Calculated properties

We ran ensemble Monte Carlo (on r2SCAN's valleys corrected by HSE06) on InZnAsTe (Pmn21) (bands: hse06, direction: fastest, kelvin: 300, field: 100, length: 50) and found that its peak electron drift velocity is 1.96 10⁷ cm/s, its field required for 90% of maximum electron velocity is 5.1 kV/cm, its field E_peak of maximum electron drift velocity is 6.8 kV/cm, its electron drift velocity reduction from E_peak to 2E_peak is 34 %, its electron vd (100 kV/cm) is 0.60 10⁷ cm/s and its electron ⟨E⟩ at 100 kV/cm is 1.138 eV.
When Al2BaO4 (Pnma) is calculated with r²SCAN, the dE_g/dP is 33.7 meV/GPa, the theoretical derivative of the band gap with respect to ln V is -4.28 eV, the theoretical dE_g^dir/d ln V is -4.27 eV and the modulus of hydrostatic compression is 127 GPa.
We ran r2SCAN shifted to the HSE06 gap on GdCsO2 (P63/mmc) and found that its static index of refraction (electronic only) is 1.95, its electronic dielectric constant is 3.79, its refractive index n (λ = 589 nm) is 1.99, its Δn(λ → ∞) is 0.054, its birefringence Δn at 589 nm is 0.055 and its Vd is 35.
When alpha-WO3(111) surface (P4/nmm) (a half layer of O termination above W) is calculated with r²SCAN, the surface energy per unit area is 0.55 J/m².
We ran r²SCAN on AuPd4Ca5 (P4/mmm) and found that its imaginary part of the interband dielectric function at 0.5 eV is 26, its imaginary part of the interband dielectric function at 0.75 eV is 44, its imaginary part of the interband dielectric function at 1 eV is 68, its imaginary part of the interband dielectric function at 1.25 eV is 33, its imaginary part of the interband dielectric function at 1.5 eV is 14 and its imaginary part of the interband dielectric function at 2 eV is 6.1.
When PbZn2B2O6 (Pccn) is calculated with r²SCAN, the formation energy per atom is -2.04 eV per atom.
We ran r2SCAN+rVV10 on Cs2S2O6 (P63mc) and found that its shear modulus μ is 10 GPa and its E-modulus is 26 GPa. In the lab, Cs2S2O6 (hexagonal) shows a shear modulus of 7.66 GPa (293 K, Hill average of single-crystal constants, optical).
When Ni4MgP3 (P4/mmm) is calculated with r²SCAN, the hyperbolic bandwidth is 0.00 eV and the mean imaginary part of the interband dielectric function from 800 to 2500 nm is 28.
When Cr2NiCN (Cmc21) is calculated with SevenNet-0 (machine-learned potential), the arithmetic mean of the Voigt and Reuss shear moduli is 45.57 GPa, the aggregate Young's modulus Y (VRH) is 128.2 GPa, the highest Gamma-point phonon wavenumber of the calculated cell is 576.7 1/cm, the Poisson's ratio (Hill) is 0.406, the longitudinal acoustic velocity (polycrystalline average) is 6.394 km s⁻¹ and the shear sound speed (polycrystalline) is 2.541 km s⁻¹.
We ran r2SCAN+rVV10 on LaLuO3(001)/BaSnO3(110), lattice match 2 and found that its work of separation per unit area is 3.00 J/m², its shortest interatomic distance across the interface is 2.08 Å and its interface dipole Δ is -0.516 eV.
When Zn3Au4AgLa2 (P-4m2) is calculated with r²SCAN, the L* is 84, the color coordinate a* is 1, the b* coordinate in CIELAB colour space is 13 and the CIELAB chroma C* is 13.
When SrCl2(111)/Mg4Nb2O9(0001) is calculated with r2SCAN+rVV10, the work of separation per unit area is 0.898 J/m², the shortest interatomic distance across the interface is 2.29 Å and the interface dipole Δ is 2.67 eV.
When sulvanite NbCu3Te4 (P-43m) is calculated with HSE, the theoretical minimum direct energy gap is 2.01 eV and the theoretical electronic band gap Eg with SOC included is 1.41 eV.
When IrNiLiO4 (Imma) is calculated with r2SCAN+U shifted to the HSE06 gap, the index of refraction for a-polarized light (589 nm) is 2.02, the index of refraction along b at a wavelength of 589 nm is 2.57 and the nc(589 nm) is 1.88.
When CeH2Cl6 (C2/c) is calculated with r2SCAN+rVV10, the electron DOS mass mde is 46 m0, the Nc at 300 K is 7.9e+21 per cm³, the spacing of the two lowest CBs is 0.00 eV, the effective mass of a hole (m*h) is 8.4 m0, the hole DOS effective mass is 9.7 m0 and the VB effective density of states at 300 K is 7.6e+20 per cm³.
When Ti2ZnBaO6 (C2/c) is calculated with r²SCAN, the dE_g/dP is -5.2 meV/GPa, the theoretical derivative of the band gap with respect to ln V is 0.48 eV, the theoretical dE_g^dir/d ln V is 0.53 eV and the modulus of hydrostatic compression is 92.5 GPa.